Calculated properties

Within EAM (force field), CoNi2Cu2 (R-3m) is found to have a cell volume (hexagonal axes, Z = 3) of 169.8 Å³ and a volume per atom of 11.32 Å³.